Simulation summary

HSE06 gives Y2MoO5 (Pnma) an ion-clamped dielectric constant of 4.94, a real part of the refractive index of 2.22, an optical anisotropy Δn of 0.069, a reflectance R (hν < Eg) of 0.144 and an electronic polarizability of 12.3 Å³ per formula unit.
HSE06 gives Ba2HfSnO6 (Fm-3m) an ion-clamped dielectric constant of 4.03, a real part of the refractive index of 2.01, an optical anisotropy Δn of 0.000, a reflectance R (hν < Eg) of 0.112 and an electronic polarizability of 17.2 Å³ per formula unit.
r2SCAN predicts that Ba3Lu2O6 (I4/mmm) has an ion-clamped dielectric constant of 3.92, an ionic contribution to the dielectric constant of 18.8, a real part of the refractive index of 1.98, an optical anisotropy Δn of 0.059, a reflectance R (hν < Eg) of 0.108 and an electronic polarizability of 23.3 Å³ per formula unit.
r²SCAN+U+rVV10 and HSE06 gives RbCrCl3 (C2/c) an ion-clamped dielectric constant of 2.87, an ionic contribution to the dielectric constant of 3.82, a real part of the refractive index of 1.69, an optical anisotropy Δn of 0.084, a reflectance R (hν < Eg) of 0.066 and an electronic polarizability of 11.9 Å³ per formula unit.
r2SCAN gives LiY(CN2)2 (Pbcn) (remark: has imaginary modes) an ion-clamped dielectric constant of 3.61, a real part of the refractive index of 1.90, an optical anisotropy Δn of 0.567, a reflectance R (hν < Eg) of 0.096, an electronic polarizability of 11.6 Å³ per formula unit and a frequency of the highest polar LO mode of 2251 cm⁻¹.
r²SCAN and HSE06 predicts that Gd2Be2GeO7 (P-421m) has an ion-clamped dielectric constant of 3.49, an ionic contribution to the dielectric constant of 8.74, a real part of the refractive index of 1.87, an optical anisotropy Δn of 0.042, a reflectance R (hν < Eg) of 0.092 and an electronic polarizability of 14.6 Å³ per formula unit.
HSE06 gives Ge5F12 (P21/c) an ion-clamped dielectric constant of 2.69, a real part of the refractive index of 1.64, an optical anisotropy Δn of 0.026, a reflectance R (hν < Eg) of 0.059 and an electronic polarizability of 20.8 Å³ per formula unit.
HSE06 gives lithium hexafluoroaurate (R-3) an ion-clamped dielectric constant of 2.63, a real part of the refractive index of 1.62, an optical anisotropy Δn of 0.005, a reflectance R (hν < Eg) of 0.056 and an electronic polarizability of 8.15 Å³ per formula unit.
r²SCAN+U and HSE06 gives MgFe(CO3)2 (P-1) an ion-clamped dielectric constant of 2.90, an ionic contribution to the dielectric constant of 4.14, a real part of the refractive index of 1.70, an optical anisotropy Δn of 0.210, a reflectance R (hν < Eg) of 0.068 and an electronic polarizability of 8.82 Å³ per formula unit.
HSE06 predicts that Cu2MnSnSe2S2 (C2) has an ion-clamped dielectric constant of 7.52, a real part of the refractive index of 2.74, an optical anisotropy Δn of 0.115, a reflectance R (hν < Eg) of 0.217 and an electronic polarizability of 28.7 Å³ per formula unit.
r2SCAN gives GeSiS3 (P21/c) an ion-clamped dielectric constant of 5.28, a min. optical phonon freq. (Γ point) of 48 cm⁻¹ and a maximum zone-center phonon frequency with LO-TO splitting of 625 cm⁻¹.
HSEsol gives InAl3Te4 (P63mc) an ion-clamped dielectric constant of 7.23, a min. optical phonon freq. (Γ point) of 9 cm⁻¹ and a maximum zone-center phonon frequency with LO-TO splitting of 439 cm⁻¹.
HSE06 gives Mg2AuInSe4 (I-42m) an ion-clamped dielectric constant of 6.14, a real part of the refractive index of 2.48, an optical anisotropy Δn of 0.097, a reflectance R (hν < Eg) of 0.181 and an electronic polarizability of 32.0 Å³ per formula unit.
HSE06 gives MnZrSe3 (P21/m) an ion-clamped dielectric constant of 10.2, a real part of the refractive index of 3.20, an optical anisotropy Δn of 0.548, a reflectance R (hν < Eg) of 0.274 and an electronic polarizability of 21.0 Å³ per formula unit.
HSE06 predicts that Nd4B4O11F2 (C2/c) has an ion-clamped dielectric constant of 3.41, a real part of the refractive index of 1.85, an optical anisotropy Δn of 0.042, a reflectance R (hν < Eg) of 0.089 and an electronic polarizability of 24.3 Å³ per formula unit.
HSE06 gives Co2(PO4)(OH) (Pnnm) an ion-clamped dielectric constant of 2.90, a real part of the refractive index of 1.70, an optical anisotropy Δn of 0.030, a reflectance R (hν < Eg) of 0.068 and an electronic polarizability of 9.37 Å³ per formula unit.